First-principles data

| formula | space group | theory | bulk modulus [GPa] |
|---|---|---|---|
| potassium calcium fluorocarbonate | P-6m2 | r²SCAN | 60 |